First-principles data

Formula & Symmetry & Theory & Result \\
\hline
trigonal CsKThF6 & P-31c, No. 163 & r2SCAN & cell volume (18 atoms) 454.3 Å³; volume per atom 25.24 Å³ \\
rhombohedral GeSc2TiO6 & R3, No. 146 & LDA & cell volume V (hexagonal axes) 341.6 Å³; number of formula units Z 3 \\
CuO & P42/mnm & LDA & unit cell volume (8 atoms) 89.93 Å³ \\
tetragonal Ba2HfSe4 & I4/mmm, No. 139 & HSE06 & cell volume (Z = 2) 436.8 Å³; volume per atom 31.20 Å³ \\
BeCd2Te3 & P3m1 & PBEsol & unit cell volume 180.4 Å³; number of formula units Z 1 \\
NbSn2 & I4/mmm & r2SCAN & unit-cell volume 124.5 Å³; number of formula units Z 2; volume per atom 20.74 Å³ \\
rhombohedral Ge3Si6C & R3m, No. 160 & PBEsol & conventional cell volume (hexagonal axes) 562.9 Å³; number of formula units Z 3; volume per atom 18.76 Å³ \\
MgBe2Te2Se & P3m1 & r²SCAN+rVV10 & unit cell volume (18 atoms) 425.3 Å³ \\